First-principles data

CaPd2As2 [I4/mmm] by DFT-r2SCAN → energy below which phonons contribute half of the electrical resistivity at 77 K 6.7 meV
Ba3Al4 [Immm] by DFT-r2SCAN → net spin moment 0.10 μ_B/atom
C13H13F3N2O4S [P-1] by DFT-HSE06 → calculated E_gap 3.72 eV
SrAl2P2 [P63/mmc], at 600 K by DFT-r2SCAN → cubic anharmonic force as a percentage of the harmonic force at classical thermal displacements 24, percentage contribution of four-phonon processes to the scattering of heat-carrying phonons 9, 100 × κ_C/(κ_P + κ_C) 3
WPd2Au [R-3m] by DFT-HSE06 → ΔH_f -0.01 eV atom⁻¹
Y2Pt6Ge [C2/m] by DFT-r2SCAN → ΔH_f -1.03 eV atom⁻¹
Bi6Ti3RuO18 [P1] by DFT-r2SCAN → DOS at E_F 0.16 per eV per atom
Co3CrO8 [C2/m] by r2SCAN+U+rVV10 → net spin moment 0.25 μ_B/atom
TiVW2 [P4/mmm] by DFT-PBEsol → DOS near E_F (about ±0.2 eV) 1.236 states/eV per atom, mean magnitude of the group velocity on the Fermi surface 4.443 10⁵ m/s, Drude ħω_p (rms average over x, y and z) 7.625 eV, intraband plasma energy for polarisation parallel to the basal plane 7.778 eV, intraband plasma frequency ω_p (E ∥ c) 7.308 eV, orientationally averaged ρλ figure of merit 4.790 10⁻¹⁶ Ω m²
Ni6SiSb [P4/mmm] by DFT-PBEsol → DOS near E_F (about ±0.2 eV) 0.537 states/eV per atom, polycrystalline shear modulus in the Voigt-Reuss-Hill approximation 91.29 GPa, Hill Young's modulus E_H 239.6 GPa, c11 312.8 GPa, c12 163.3 GPa, c13 164.5 GPa
Sc2V2Ge2C [I4/mmm] by DFT-r2SCAN → 4p orbital population per Ge atom (occupied states) 3.3, DOS-weighted average of E − E_F over occupied Ge 4p states -2.83 eV, 2p orbital population per C atom (occupied states) 3.3, DOS-weighted average of E − E_F over occupied C 2p states -4.14 eV
CaBe2Ge2-type CeNi2As2 by DFT-r2SCAN → DOS-weighted average of E − E_F over occupied As 4s states -11.79 eV, 4p orbital population per As atom (occupied states) 3.6, DOS-weighted average of E − E_F over occupied As 4p states -4.19 eV
NaC4 [Immm] by optB86b-vdW → volume per atom 15.3 Å^3/atom
Hf6Fe5Ni [Immm] by DFT-r2SCAN → net spin moment 0.00 μ_B/atom
La2Zn5Sn [Cmcm] by DFT-r2SCAN → color coordinate L* 79, CIELAB a* (+ red, − green) -1, b* 0.00, CIELAB chroma C* 1
AgAu3 [P63/mmc] by DFT-r2SCAN → interband contribution to ε_2 at 0.5 eV 70, interband contribution to ε_2 at 0.75 eV 22, interband contribution to ε_2 at 1 eV 9.2, interband contribution to ε_2 at 1.25 eV 4.8, interband contribution to ε_2 at 1.5 eV 3.5, interband contribution to ε_2 at 2 eV 2.6
Nb4Co4Si7 [I4/mmm] by DFT-r2SCAN → ΔH_f -0.64 eV atom⁻¹
Ta5Pt [Cmmm] by DFT-HSE06 → min. optical phonon freq. at Γ (imag. as negative) 79.74 cm⁻¹
LuCrO4Cl [C2/m] by DFT-r2SCAN → splitting of the top two valence bands 0.34 eV
BaZrO3 (100) with a hexagonal BN (0001) overlayer by r2SCAN+rVV10 with HSE06 band edges → barrier height for holes going from BN to BaZrO3 -0.51 eV, barrier height for electrons going from BaZrO3 to BN 0.33 eV
benitoite-type BaSi4O9, C replacing O, site 6k at 0.4 0.26 0.25, in the growth that favours it most by r2SCAN with HSE06 band edges (remark: further charges may be stable) → defect formation energy ΔH_D,q (q = -2, E_F = E_V) 11.87 eV
Al4SnO7 [Pmn21], at 600 K by DFT-r2SCAN → frequency ω at which the normalized cumulative κ_L reaches 50% 52 cm⁻¹, frequency ω at which the normalized cumulative κ_L reaches 90% 332 cm⁻¹
ZrNbCu [P4/nmm] by DFT-r2SCAN → C_abs/V of a small sphere in water (400–700 nm) 11 μm²/μm³, C_abs/V of a small sphere in water (700–1350 nm) 5.0 μm²/μm³
Nb3Ni [Pm-3n] by DFT-PBEsol → bulk modulus B_0 198 GPa
InGaSSe2 [Cc] by MN12-SX → calculated E_gap 1.92 eV
LaRu2GeAs [I4mm] by DFT-r2SCAN → ΔH_f -0.83 eV atom⁻¹
BaSnSSe [Pmm2] by DFT-PBEsol → ΔH_f -1.25 eV atom⁻¹
AuAlS2 [R-3m], holes by HSE06 + spin-orbit coupling → Seebeck coefficient α for a doping density of 1e+18/cm³ at 900 K 800 uV/K, Seebeck coefficient α for a doping density of 1e+19/cm³ at 900 K 602 uV/K, Seebeck coefficient α for a doping density of 1e+20/cm³ at 900 K 406 uV/K, Seebeck coefficient α for a doping density of 1e+21/cm³ at 900 K 221 uV/K
Ta4GaC2P [P-6m2] by DFT-r2SCAN → average interband ε₂ between 800 and 2500 nm 36
Sc5Al2N7 [R-3m], +0.5% biaxial strain in the (0001) plane by DFT-r2SCAN → a-axis lattice constant 3.116 Å, c lattice constant 52.80 Å, density 4.228 g/cc, mean nearest-neighbour (NN) spacing 2.181 Å, minimum distance from Al to its nearest neighbors 2.122 Å, longest Al bond length in the first coordination shell 2.122 Å
BaZnF4 (010) deposited on WSe2 (0001) by r2SCAN+rVV10 → work of separation 0.292 J/m^2, shortest nearest-neighbor distance across the interface 2.98 Å, interface dipole -0.239 eV
(C3H5ON2)(NO3) [Cc] by r2SCAN+rVV10 → shear modulus of elasticity 10.7 GPa, Young's modulus of elasticity 27.5 GPa, lateral contraction ratio ν 0.29, density 1.82 g/cc, inverse volume compressibility 18.8 GPa, elastic anisotropy (universal index) 2.5